Calculated properties

When orthorhombic C1 N1 (space group #58) is calculated with r2SCAN, the vibrational entropy (50 K) is 0.0 J/(mol K), the vibrational entropy (100 K) is 0.4 J/(mol K), the vibrational entropy (200 K) is 3.0 J/(mol K), the vibrational entropy (298 K) is 7.6 J/(mol K), the vibrational entropy (600 K) is 25.2 J/(mol K) and the vibrational entropy (1000 K) is 45.2 J/(mol K).

We ran r²SCAN+U on rhombohedral Bi2 Mn1 O6 Zn1 (space group #146) and found that its vibrational entropy (50 K) is 24 J/(mol K), its vibrational entropy (100 K) is 70 J/(mol K), its vibrational entropy (200 K) is 159 J/(mol K), its vibrational entropy (298 K) is 234 J/(mol K), its vibrational entropy (600 K) is 389 J/(mol K) and its vibrational entropy (1000 K) is 512 J/(mol K).

When SiTe (space group Cmc21) is calculated with r²SCAN+rVV10, the vibrational entropy (50 K) is 12.6 J/(mol K), the vibrational entropy (100 K) is 28.4 J/(mol K), the vibrational entropy (200 K) is 52.0 J/(mol K), the vibrational entropy (298 K) is 68.8 J/(mol K), the vibrational entropy (600 K) is 101.4 J/(mol K) and the vibrational entropy (1000 K) is 126.4 J/(mol K).

We ran r2SCAN on hexagonal iron(III) iodate (Fe(IO3)3) (space group #173) and found that its vibrational entropy (50 K) is 34 J/(mol K), its vibrational entropy (100 K) is 96 J/(mol K), its vibrational entropy (200 K) is 211 J/(mol K), its vibrational entropy (298 K) is 303 J/(mol K), its vibrational entropy (600 K) is 497 J/(mol K) and its vibrational entropy (1000 K) is 654 J/(mol K).

When hexagonal B3 F12 Sr1 (space group #176) is calculated with r2SCAN, the vibrational entropy (50 K) is 74 J/(mol K), the vibrational entropy (100 K) is 166 J/(mol K), the vibrational entropy (200 K) is 306 J/(mol K), the vibrational entropy (298 K) is 411 J/(mol K), the vibrational entropy (600 K) is 638 J/(mol K) and the vibrational entropy (1000 K) is 829 J/(mol K).

When triclinic Ca2 Cr3 O8 (space group #2) is calculated with r²SCAN+U, the vibrational entropy (50 K) is 8 J/(mol K), the vibrational entropy (100 K) is 38 J/(mol K), the vibrational entropy (200 K) is 126 J/(mol K), the vibrational entropy (298 K) is 211 J/(mol K), the vibrational entropy (600 K) is 402 J/(mol K) and the vibrational entropy (1000 K) is 559 J/(mol K).

When tetragonal Ca1 F1 Se2 Y1 (space group #129) is calculated with r2SCAN, the vibrational entropy (50 K) is 19.5 J/(mol K), the vibrational entropy (100 K) is 60.0 J/(mol K), the vibrational entropy (200 K) is 126.5 J/(mol K), the vibrational entropy (298 K) is 172.0 J/(mol K), the vibrational entropy (600 K) is 256.5 J/(mol K) and the vibrational entropy (1000 K) is 319.5 J/(mol K).

We ran r2SCAN on BaVS3 (space group Cc) and found that its vibrational entropy (50 K) is 22.5 J/(mol K), its vibrational entropy (100 K) is 59.5 J/(mol K), its vibrational entropy (200 K) is 119.5 J/(mol K), its vibrational entropy (298 K) is 162.5 J/(mol K), its vibrational entropy (600 K) is 245.0 J/(mol K) and its vibrational entropy (1000 K) is 308.0 J/(mol K).

When orthorhombic silver metagermanate (Ag2GeO3) (space group #19) is calculated with r2SCAN, the vibrational entropy (50 K) is 25.2 J/(mol K), the vibrational entropy (100 K) is 63.6 J/(mol K), the vibrational entropy (200 K) is 123.6 J/(mol K), the vibrational entropy (298 K) is 168.6 J/(mol K), the vibrational entropy (600 K) is 261.0 J/(mol K) and the vibrational entropy (1000 K) is 334.2 J/(mol K).

We ran r²SCAN+rVV10 on monoclinic Fe1 Nb1 Te3 (space group #11) and found that its vibrational entropy (50 K) is 27.0 J/(mol K), its vibrational entropy (100 K) is 74.5 J/(mol K), its vibrational entropy (200 K) is 146.0 J/(mol K), its vibrational entropy (298 K) is 192.5 J/(mol K), its vibrational entropy (600 K) is 278.0 J/(mol K) and its vibrational entropy (1000 K) is 341.0 J/(mol K).

When tetragonal B1 K1 O8 S2 (space group #130) is calculated with r2SCAN, the vibrational entropy (50 K) is 18 J/(mol K), the vibrational entropy (100 K) is 58 J/(mol K), the vibrational entropy (200 K) is 131 J/(mol K), the vibrational entropy (298 K) is 193 J/(mol K), the vibrational entropy (600 K) is 343 J/(mol K) and the vibrational entropy (1000 K) is 479 J/(mol K).

We ran r²SCAN+U on LiFe2F6 (space group P42nm) and found that its vibrational entropy (50 K) is 10.8 J/(mol K), its vibrational entropy (100 K) is 47.7 J/(mol K), its vibrational entropy (200 K) is 132.3 J/(mol K), its vibrational entropy (298 K) is 201.6 J/(mol K), its vibrational entropy (600 K) is 344.7 J/(mol K) and its vibrational entropy (1000 K) is 455.4 J/(mol K).